[DFT-PBE] Mn₆InGeC₂ [P4/mmm, #123]: unit cell volume (10 atoms) = 115.2 Å³, volume per atom = 11.52 Å³
[r²SCAN+rVV10] Ag₂BiSbSe₄ [Imma, #74]: unit cell volume = 766.7 Å³, number of atoms in the cell = 32
[DFT-PBEsol] GaAlNAs [R3m]: unit cell volume (hexagonal axes, 12 atoms) = 192.2 Å³
[MACE-MPA-0 (machine-learned potential)] TaAsO [P2₁/c, #14]: unit cell volume = 190.2 Å³, number of atoms in the cell = 12
[rev-vdW-DF2] Zn₂CdHgS₄ [P4̄2m, #111]: unit cell volume (8 atoms) = 183.9 Å³, volume per atom = 22.99 Å³
[r²SCAN+SOC] V₂GaC MAX phase: unit cell volume = 94.24 Å³, number of atoms in the cell = 8
[r²SCAN+rVV10] TiMo₂Se₂S₄ [P3m1, #156]: unit cell volume = 178.6 Å³, number of atoms in the cell = 9
[r²SCAN+U] Li₅Fe₃Si₂O₁₀ [C2, #5]: unit cell volume (40 atoms) = 342.0 Å³